Computed values

When InAu2Sb (space group Pm) is calculated with r2SCAN meta-GGA, the plasma frequency is 7.37 eV, the rms Fermi velocity is 10.9 ×10⁵ m/s, the resistivity times mean free path is 10.5 ×10⁻¹⁶ Ω m², the lowest plasma frequency is 6.53 eV, the highest plasma frequency is 7.87 eV and the resistivity times mean free path along best axis is 9.45 ×10⁻¹⁶ Ω m².